Simulation summary

CdSnP2(110)/ZnGeAs2(110) interface | r²SCAN+rVV10 with dielectric-dependent hybrid r²SCAN band edges (remark: not checked against measurements) | ΔEv (CdSnP2 relative to ZnGeAs2): -0.40 eV | ΔEc (CdSnP2 relative to ZnGeAs2): -0.09 eV
CsH2PO4 (P21/m) | r²SCAN | mean Bader atomic volume of cesium: 36.4 Å3 | mean Bader atomic volume of hydrogen: 1.2 Å3 | mean Bader atomic volume of phosphorus: 2.9 Å3 | mean Bader atomic volume of oxygen: 18.4 Å3
Ru-Ir compound RuIr3 (Pm-3m) | r²SCAN | Ru 4d PDOS per atom integrated over occupied states: 7.2 | band center ε_4d − EF of occupied Ru states: -3.29 eV | Ir 5d PDOS per atom integrated over occupied states: 7.8 | band center ε_5d − EF of occupied Ir states: -3.98 eV
Nb2CS2–monolayer SnSe2 interface | r²SCAN+rVV10 with HSE06 band edges (remark: this method failed a lab check: a barrier's change between two contacts, against spectra) | n-type barrier height: 0.631 eV | p-type barrier height: 0.804 eV
K2MnS2 (potassium manganese sulfide) (Ibam) | r²SCAN+rVV10 | phonon contribution to the Helmholtz free energy (T = 50 K): 30 meV per atom | phonon contribution to the Helmholtz free energy (T = 100 K): 25 meV per atom | phonon contribution to the Helmholtz free energy (T = 200 K): 5 meV per atom | phonon contribution to the Helmholtz free energy (T = 298 K): -26 meV per atom | phonon contribution to the Helmholtz free energy (T = 600 K): -165 meV per atom | phonon contribution to the Helmholtz free energy (T = 1000 K): -409 meV per atom
CaLaNi2Ge4 (Amm2) | r²SCAN | mean imaginary part of the interband dielectric function from 800 to 2500 nm: 26
MgCd2Te3 (magnesium cadmium telluride) (Cc), (101)-oriented surface, MgCd2Te3 termination above MgCd2Te3 | r²SCAN+rVV10 | surface energy averaged over both terminations: 0.41 J m⁻² | directionally averaged mean tensile surface stress f: 0.2 N/m
Pd-Pt-Al compound Pd6PtAl (P4/mmm) | r²SCAN | density of states at the Fermi level with spin-orbit coupling: 1.22 per eV per atom
ZnBa3ON2 (P4/mmm), O on the N site (O(N)) | HSE06 (remark: further charges may be stable) | donor level (0/+) above Ev: 1.29 eV | donor ionization energy (0/+): 0.00 eV
Y6SeO12 (R-3), mobile electrons | r²SCAN + spin-orbit coupling | S (600 K, doping 1e+18 cm⁻³): -599 uV/K | S (600 K, doping 1e+19 cm⁻³): -402 uV/K | S (600 K, doping 1e+20 cm⁻³): -213 uV/K | S (600 K, doping 1e+21 cm⁻³): -74 uV/K
YCu11Si (yttrium copper silicide) (C2/m) | r²SCAN | E_f: -0.14 eV atom⁻¹
Ta-Cr-Fe compound Ta2CrFe (Fm-3m) | PBEsol+DMFT | max. long-lived d moment (PM state): 0.236 Bohr magnetons | instantaneous d-shell moment (maximum over sites): 1.772 Bohr magnetons | quasiparticle mass renormalisation: 1.282
Ca4GeN4 (P21/c), La on Ca's site, site 4e at 0.05 0.08 0.38, in the growth that favours it most | r²SCAN with HSE06 band edges | defect formation energy ΔHD,q (q = +1, EF = EV): -1.39 eV | defect formation energy ΔHD,q (q = 0, EF = EV): 1.04 eV
Na-Sn compound NaSn5 (P-421m) | r²SCAN | density of states at the Fermi level with spin-orbit coupling: 0.16 per eV per atom
amorphous aluminum strontium silicon oxynitride (Al0.37Sr0.35Si0.28O1.158N0.204) | r²SCAN with HSE06's shift (remark: a learned potential made the glass) | calculated Tauc gap energy ET: 4.883 eV | refractive index (633 nm): 1.704
Hf2CuGe4 (Cmcm), (021) surface | r²SCAN | surface energy per unit area: 1.52 J m⁻²